{"formula": "GaRhTaO6", "sg": "P42nm", "xc": "r²SCAN", "electrons per atom (filled shells, Ga 4s)": 0.5, "band centre from the valence band top (filled shells, Ga 4s) [eV]": -6.84, "electrons per atom (filled shells, Ga 4p)": 0.7, "band centre from the valence band top (filled shells, Ga 4p) [eV]": -5.08, "electrons per atom (filled shells, Rh 4d)": 6.9, "band centre from the valence band top (filled shells, Rh 4d) [eV]": -3.26}
{"formula": "Pt5NiSb", "sg": "P4/mmm", "xc": "r²SCAN", "electrons per atom (filled shells, Sb 5p)": 3.2, "band centre from the Fermi level (filled shells, Sb 5p) [eV]": -4.73}
{"formula": "Mg2Ir2P", "sg": "P4/mbm", "xc": "r²SCAN", "electrons per atom (filled shells, Ir 5d)": 8.3, "band centre from the Fermi level (filled shells, Ir 5d) [eV]": -3.68, "electrons per atom (filled shells, P 3p)": 3.7, "band centre from the Fermi level (filled shells, P 3p) [eV]": -6.08}
{"formula": "Al6Yb4PoO12", "sg": "I-43m", "xc": "r²SCAN", "electrons per atom (filled shells, Yb 5d)": 0.9, "band centre from the valence band top (filled shells, Yb 5d) [eV]": -5.79, "electrons per atom (filled shells, Yb 4f)": 13.9, "band centre from the valence band top (filled shells, Yb 4f) [eV]": -0.09, "electrons per atom (filled shells, Al 3p)": 0.7, "band centre from the valence band top (filled shells, Al 3p) [eV]": -7.59}
{"formula": "GaZn2Ni5B2", "sg": "P4/mbm", "xc": "r²SCAN", "electrons per atom (filled shells, Ni 3d)": 8.9, "band centre from the Fermi level (filled shells, Ni 3d) [eV]": -2.49, "electrons per atom (filled shells, Zn 3d)": 10, "band centre from the Fermi level (filled shells, Zn 3d) [eV]": -7.68, "electrons per atom (filled shells, Ga 4s)": 1.2, "band centre from the Fermi level (filled shells, Ga 4s) [eV]": -7.79}
{"formula": "ordered Y3SiTe1.5Se0.5", "sg": "C2/m", "xc": "r2SCAN+rVV10", "electrons per atom (filled shells, Te 5p)": 4.6, "band centre from the Fermi level (filled shells, Te 5p) [eV]": -3.98, "electrons per atom (filled shells, Se 4p)": 4.6, "band centre from the Fermi level (filled shells, Se 4p) [eV]": -4.88}
{"formula": "HoGa3", "sg": "P63/mmc", "xc": "r²SCAN", "electrons per atom (filled shells, Ho 5d)": 2.5, "band centre from the Fermi level (filled shells, Ho 5d) [eV]": -2.75, "electrons per atom (filled shells, Ga 4s)": 1.1, "band centre from the Fermi level (filled shells, Ga 4s) [eV]": -6.24, "electrons per atom (filled shells, Ga 4p)": 2.0, "band centre from the Fermi level (filled shells, Ga 4p) [eV]": -3.47}
{"formula": "Al4AgPd3La2", "sg": "P-4m2", "xc": "r²SCAN", "electrons per atom (filled shells, La 5d)": 2.1, "band centre from the Fermi level (filled shells, La 5d) [eV]": -2.18, "electrons per atom (filled shells, La 4f)": 0.1, "band centre from the Fermi level (filled shells, La 4f) [eV]": -1.78, "electrons per atom (filled shells, Pd 4d)": 9.3, "band centre from the Fermi level (filled shells, Pd 4d) [eV]": -3.55}